DFT results

Crystal  Space group  System  Functional  Remark  Result
Al₄GaBN₆  No. 143  C_N (site 1 of 4), 1/18 substitution  GAM  -  substitution energy E_sub 4.4 eV
NbAsS₅  No. 12  -  r²SCAN+rVV10  -  crystal density 3.61 g/cm^3; cohesive energy 4.19 eV per atom; DOS(E_F) 0.218 per eV per atom
infinite-layer SrFeO2  P4/mmm  -  r²SCAN+U and HSE06  -  ε(0) 14
BiScCa₂O₆  No. 225  -  DD-r²SCANH  -  calculated direct band gap 5.019 eV
RuSi₂  No. 64  -  r2SCAN  -  calculated energy gap 0.8 eV
Y₂CF₂  No. 164  CB electrons  HSE06 + SOC  -  absolute Seebeck coefficient S(T = 300 K) at doping level N = 1e+18 cm⁻³ -535 uV/K; absolute Seebeck coefficient S(T = 300 K) at doping level N = 1e+19 cm⁻³ -339 uV/K; absolute Seebeck coefficient S(T = 300 K) at doping level N = 1e+20 cm⁻³ -156 uV/K; absolute Seebeck coefficient S(T = 300 K) at doping level N = 1e+21 cm⁻³ -43 uV/K
SbN₂F₅  No. 71  -  r²SCAN+rVV10  -  distance between nearest nitrogen atoms 1.09 Å; minimum Sb–F interatomic distance 1.85 Å
Ta₃NaO₈  No. 72  Taᵢ  r²SCAN with HSE06 band edges  further charges may be stable  unpaired electron number in the q = +5 state 0.00; unpaired electron number in the q = +4 state 1; unpaired electron number in the q = +1 state 0.00